Computed values

cobalt gallium rhodium sulfide (CoGaRhS4) (P4_122, #91) by r²SCAN -> unit cell volume 475.2 Å³, number of formula units Z 4